[DFT (PBEsol)] La₄ScIn₃O₁₂ in P1̄: cell volume (20 atoms) = 274.5 Å³